Calculated properties

At the DFT-r2SCAN level, hexagonal lanthanum iron copper germanide La$_2$FeCuGe$_2$ (P$\bar{6}$m2) shows a unit cell volume (6 atoms) of 132.7 Å³. At the SG4 level, monoclinic intermetallic MgPd$_2$Au (C2/m) shows a unit cell volume of 123.8 Å³ and a number of formula units Z of 2. At the DFT (LDA) level, orthorhombic tantalum oxide Ta$_2$O$_5$ (Pbam) shows a unit cell volume (14 atoms) of 227.7 Å³. According to DFT-PBEsol, monoclinic strontium calcium telluride SrCa$_5$Te$_6$ (C2/m) has a unit cell volume (Z = 2) of 767.0 Å³. At the DFT-r2SCAN level, rhombohedral lithium osmium silicide Li$_2$OsSi (R$\bar{3}$m) shows a volume of the unit cell (hexagonal axes, Z = 6) of 316.1 Å³ and a volume per atom of 13.17 Å³. According to r²SCAN+U, orthorhombic CoGaGeO$_5$ (Pnma) has a cell volume of 353.6 Å³ and a number of formula units Z of 4. According to BEEF-vdW, trigonal titanium tin niobium telluride TiSn$_2$NbTe$_8$ (P3m1) has a conventional cell volume of 378.2 Å³ and a number of formula units Z of 1. At the PET-OMAD-S (machine-learned potential) level, cubic K$_2$SiF$_6$ (Fm$\bar{3}$m) shows a cell volume of 530.7 Å³ and a number of atoms in the cell of 36. According to DFT-PBEsol, hexagonal Li$_6$CS (P$\bar{6}$m2) (remark: doubtful) has a conventional cell volume (Z = 1) of 97.91 Å³. At the DFT-r2SCAN level, monoclinic indium aluminum nitride In$_3$Al$_2$N$_5$ (C2) shows a conventional cell volume of 265.0 Å³ and a number of formula units Z of 2. According to DFT-r2SCAN, hexagonal intermetallic TiHfZr$_7$ (P$\bar{6}$m2) has a unit cell volume (Z = 1) of 199.9 Å³. At the DFT-PBEsol level, Ta4C2SiGe (P-6m2) shows a cell volume V (8 atoms) of 109.8 Å³.